crystal; symmetry; case; method; remark; result
AgGaS2; Pna21; Ga on S's site, site 4a at 0.1 0.14 0.61; HSE06; further charges may be stable; "transition level above valence band (+3/+1) 0.54 eV; transition level below conduction band (+3/+1) 1.85 eV; transition level above valence band (+1/0) 1.36 eV; transition level below conduction band (+1/0) 1.02 eV; transition level above valence band (0/-1) 1.99 eV; transition level below conduction band (0/-1) 0.39 eV"
Zn2Si2SbAs3; C2; Si vacancy; HSE06; further charges may be stable; "transition level above valence band (+2/+1) 0.06 eV; transition level below conduction band (+2/+1) 1.32 eV; transition level above valence band (+1/0) 0.27 eV; transition level below conduction band (+1/0) 1.11 eV; transition level above valence band (0/-2) 1.04 eV; transition level below conduction band (0/-2) 0.34 eV"
In2S3; R-3c; F on S's site; HSE06; -; "transition level above valence band (+1/0) 1.39 eV; transition level below conduction band (+1/0) 0.00 eV"
Ge3TeSe2; P3m1; Ga on Ge's site, site 1c at 2/3 1/3 0.68; r²SCAN+rVV10 with HSE06 band edges; -; "transition level above valence band (0/-1) 0.00 eV; transition level below conduction band (0/-1) 0.69 eV"
monoclinic zirconia; P2_1/c; gallium at the zirconium position; HSE06; "the host may rearrange around Ga_Zr(+1); the host may rearrange around Ga_Zr(+2)"; "transition level above valence band (+2/+1) 0.26 eV; transition level below conduction band (+2/+1) 4.95 eV"
monoclinic HfO2; P21/c; C on O's site next to interstitial Cu; HSE06; "C_O–Cu_i(+5) may not be converged; the host may rearrange around C_O–Cu_i(+4); a level of C_O–Cu_i may be missing"; "transition level above valence band (+5/+4) 2.48 eV; transition level below conduction band (+5/+4) 3.20 eV"
Ag2AlBS4; I-4; missing sulfur atom; HSE06; further charges may be stable; "transition level above valence band (+2/0) 0.95 eV; transition level below conduction band (+2/0) 2.28 eV; transition level above valence band (0/-1) 2.54 eV; transition level below conduction band (0/-1) 0.69 eV"
BiNbO4; P-1; F on O's site, site 2i at 0.46 0.17 0.86; HSE06; further charges may be stable; "transition level above valence band (+1/0) 3.23 eV; transition level below conduction band (+1/0) 0.62 eV"
YBiO3; R3c; interstitial H; DD-RSH-CAM; further charges may be stable; "transition level above valence band (+1/-1) 3.76 eV; transition level below conduction band (+1/-1) 1.30 eV"
barium arsenate (Ba3(AsO4)2); R-3m; oxygen interstitial; DD-RSH-CAM; -; "transition level above valence band (-1/-2) 4.62 eV; transition level below conduction band (-1/-2) 3.69 eV"
SrMg3TiN4; I4_1/a; vanadium at the magnesium position, 16f site at (0.02, 0.41, 0.06); r²SCAN with HSE06 band edges; -; "transition level above valence band (0/-1) 3.15 eV; transition level below conduction band (0/-1) 0.44 eV; transition level above valence band (-1/-2) 3.53 eV"
LaMg2NbN4; Pmn21; interstitial H; HSE06; -; "transition level above valence band (+1/-1) 2.45 eV; transition level below conduction band (+1/-1) 1.06 eV"
α-tin monosulfide; Pnma; chlorine at the sulfur position; r²SCAN+rVV10 with HSE06 band edges; further charges may be stable; "transition level above valence band (+1/0) 1.17 eV; transition level below conduction band (+1/0) 0.00 eV"
CaSc2TiO6; R3; antisite scandium on the calcium sublattice; HSE06; further charges may be stable; "transition level above valence band (+1/0) 4.15 eV; transition level below conduction band (+1/0) 1.06 eV"
BaSr3O4; Cmmm; terbium at the strontium position, 2b (0.5, 0, 0); HSE06; 4f levels left out; "transition level above valence band (+1/0) 4.16 eV; transition level below conduction band (+1/0) 0.01 eV"
Tl3BS3; P2_1/m; missing sulfur atom, Wyckoff 4f, x = 0.25, y = 0.59, z = 0.18; HSE06; further charges may be stable; "transition level above valence band (+2/0) 1.52 eV; transition level below conduction band (+2/0) 0.24 eV"
spinel ZnSc2S4; -; antisite sulfur on the zinc sublattice; HSE06; further charges may be stable; "transition level above valence band (+2/+1) 0.02 eV; transition level below conduction band (+2/+1) 1.55 eV; transition level above valence band (+1/0) 0.42 eV; transition level below conduction band (+1/0) 1.15 eV"
Na2HfSi2O7; P-1; interstitial H; r²SCAN with HSE06 band edges; -; "transition level above valence band (+1/-1) 4.33 eV; transition level below conduction band (+1/-1) 2.14 eV"
tetragonal silicon disulfide; I-42d; antisite silicon on the sulfur sublattice; DD-RSH-CAM; further charges may be stable; "transition level above valence band (+4/+2) 0.87 eV; transition level below conduction band (+4/+2) 4.03 eV; transition level above valence band (+2/+1) 1.45 eV; transition level below conduction band (+2/+1) 3.46 eV; transition level above valence band (+1/0) 1.88 eV; transition level below conduction band (+1/0) 3.03 eV"
BiInO3; Pna21; V on In's site; r²SCAN with HSE06 band edges; -; "transition level above valence band (+2/+1) 1.96 eV; transition level below conduction band (+2/+1) 2.21 eV; transition level above valence band (+1/0) 2.45 eV; transition level below conduction band (+1/0) 1.72 eV; transition level above valence band (0/-1) 3.17 eV; transition level below conduction band (0/-1) 1.01 eV"
CaSi2O5; P-1; C on O's site, site 2i at 0.07 0.2 0.39; r²SCAN with HSE06 band edges; further charges may be stable; "transition level above valence band (+4/+3) 1.35 eV; transition level below conduction band (+4/+3) 5.59 eV; transition level above valence band (+3/+2) 2.35 eV; transition level below conduction band (+3/+2) 4.59 eV; transition level above valence band (+2/0) 2.39 eV; transition level below conduction band (+2/0) 4.55 eV"
In2GaF5; C2/c; Zn on Ga's site; r²SCAN+rVV10 with HSE06 band edges; further charges may be stable; "transition level above valence band (0/-1) 1.04 eV; transition level below conduction band (0/-1) 1.87 eV"
TeSe; P1; arsenic at the selenium position, position 1a, x/a = 0.73, y/b = 0.77, z/c = 0.84; DD-RSH-CAM; -; "transition level above valence band (+1/-1) 0.12 eV; transition level below conduction band (+1/-1) 0.77 eV"
Lu2WO6; P212121; F on O's site, site 4a at 0.09 0.84 0.03; r²SCAN with HSE06 band edges; further charges may be stable; transition level above valence band (+1/0) 4.03 eV
KSc2F7; Cmmm; missing potassium atom; HSE06; further charges may be stable; "transition level above valence band (0/-1) 1.16 eV; transition level below conduction band (0/-1) 7.19 eV"
CaAl4S7; Pmn2_1; missing sulfur atom, 4b (0.12, 0.31, 0.31); r²SCAN with HSE06 band edges; further charges may be stable; "transition level above valence band (+2/0) 1.66 eV; transition level below conduction band (+2/0) 2.86 eV; transition level above valence band (0/-1) 3.98 eV; transition level below conduction band (0/-1) 0.54 eV; transition level above valence band (-1/-2) 4.04 eV; transition level below conduction band (-1/-2) 0.48 eV"
wurtzite-stannite copper cadmium germanium sulfide; Pmn2_1; nitrogen at the sulfur position, position 2a, x/a = 0, y/b = 0.7, z/c = 0.35; DD-RSH-CAM; further charges may be stable; "transition level above valence band (0/-1) 1.38 eV; transition level below conduction band (0/-1) 0.85 eV"
Mg4TiN4; P-1; interstitial H; r²SCAN with HSE06 band edges; -; "transition level above valence band (+1/-1) 2.05 eV; transition level below conduction band (+1/-1) 0.74 eV"
Mg2P2Se6; R-3; bromine at the selenium position; HSE06; -; "transition level above valence band (+1/0) 1.35 eV; transition level below conduction band (+1/0) 1.66 eV; transition level above valence band (0/-1) 1.52 eV; transition level below conduction band (0/-1) 1.49 eV"
Zn2TaN3; Cmc2_1; tungsten at the tantalum position; DD-RSH-CAM; -; "transition level above valence band (+1/0) 3.06 eV; transition level below conduction band (+1/0) 0.98 eV; transition level above valence band (0/-1) 3.44 eV; transition level below conduction band (0/-1) 0.61 eV"
bixbyite indium oxide; -; missing indium atom next to hafnium at the indium position; r²SCAN; the host may rearrange around Hf_In–v_In(+1); transition level above valence band (+1/-2) 0.97 eV
GaAlP2; R3m; missing gallium atom; HSE06; further charges may be stable; "transition level above valence band (+3/+2) 0.18 eV; transition level below conduction band (+3/+2) 2.08 eV; transition level above valence band (+2/+1) 0.33 eV; transition level below conduction band (+2/+1) 1.93 eV; transition level above valence band (+1/-2) 1.22 eV; transition level below conduction band (+1/-2) 1.04 eV"